First-principles data

crystal  space group  case  method  remark  result
anti-bixbyite Mg3P2  -  Mg vacancy  r2SCAN with HSE06 band edges  further charges may be stable  emission linewidth at 300 K for electron capture by the -1 charge state 0.34 eV
PtS2  R-3m  Br on S's site  r2SCAN+rVV10 with HSE06 band edges  -  spectral width of the emission at T = 300 K (h⁺ capture, initial q = 0) 0.38 eV
LaTaO4  Cmc2_1  Cl atom occupying an O lattice site, at (0, 0.09, 0.58), Wyckoff 4a  r2SCAN with HSE06 band edges  further charges may be stable; The perfect crystal gains by a distortion that a defect or a carrier set off in another calculation, so it is probably unstable at 0 K, and these numbers are for the undistorted form  spectral width of the emission at T = 300 K (h⁺ capture, initial q = 0) 0.60 eV
Ra2SrSe3  P-3m1  Li atom occupying a Sr lattice site  r2SCAN+rVV10 with HSE06 band edges  further charges may be stable  emission linewidth at 300 K for electron capture by the 0 charge state 0.39 eV
Zr3GeO8  I-42m  Nb atom occupying a Zr lattice site, at (0, 0, 0), Wyckoff 2a  DD-RSH-CAM  -  spectral width of the emission at T = 300 K (h⁺ capture, initial q = 0) 0.64 eV
BeZnSi2As4  I-4  P on Si's site, site 2d at 0 0.5 0.75  r2SCAN with HSE06 band edges  -  spectral width of the emission at T = 300 K (h⁺ capture, initial q = 0) 0.25 eV
Ca2VO4Cl  Pbcm  Cl vacancy  r2SCAN with HSE06 band edges  further charges may be stable  spectral width of the emission at T = 300 K (h⁺ capture, initial q = 0) 0.70 eV
4H-SiC  -  Cu atom occupying a C lattice site, at (0, 0, 0.19), Wyckoff 2a  DFT-HSE06  further charges may be stable  spectral width of the emission at T = 300 K (h⁺ capture, initial q = 0) 0.45 eV